crystal & space group & method & absorption of a small sphere in water (400 to 700 nm) [μm²/μm³] & absorption of a small sphere in water (700 to 1350 nm) [μm²/μm³] \\
\hline
Zn$_2$MgSr$_2$ & C2/c, No. 15 & DFT-r2SCAN & 41 & 3.9 \\
MoW$_3$ & Fm$\bar{3}$m, No. 225 & DFT-r2SCAN & 10 & 5.1 \\
AlNi$_4$Hf$_2$Si$_3$ & P$\bar{4}$m2, No. 115 & DFT-r2SCAN & 15 & 7.3 \\
Pd$_6$RhTa$_2$ & C2/m, No. 12 & DFT-r2SCAN & 10 & 3.8 \\
AgCu$_3$ & C2/c, No. 15 & DFT-r2SCAN & 31 & 0.82 \\
In$_2$ZnAg & R$\bar{3}$m, No. 166 & DFT-r2SCAN & 6.4 & 2.0 \\
Ni$_5$Sc$_4$Sr & P4/mmm, No. 123 & DFT-r2SCAN & 23 & 7.2 \\
Sr2Cu4AlGe3 & P-4m2 & DFT-r2SCAN & 27 & 6.2 \\